{"formula": "CsNaAgBr3", "sg": "P21/m", "xc": "r²SCAN+rVV10", "mean Bader charge (Cs) [e]": 0.84, "mean Bader charge (Na) [e]": 0.87, "mean Bader charge (Ag) [e]": 0.43, "mean Bader charge (Br) [e]": -0.71}
{"formula": "Au4Zn8Ga", "sg": "Pmm2", "xc": "DFT (r2SCAN)", "mean Bader charge (Au) [e]": -0.64, "mean Bader charge (Zn) [e]": 0.29, "mean Bader charge (Ga) [e]": 0.29}
{"formula": "RbMo(SO4)2", "sg": "P-3", "xc": "r²SCAN+U", "mean Bader charge (Rb) [e]": 0.92, "mean Bader charge (Mo) [e]": 2.15, "mean Bader charge (S) [e]": 4.10, "mean Bader charge (O) [e]": -1.41}
{"formula": "LaMg3Ni", "sg": "P21/m", "xc": "DFT (r2SCAN)", "mean Bader charge (La) [e]": 1.05, "mean Bader charge (Mg) [e]": 0.63, "mean Bader charge (Ni) [e]": -2.94}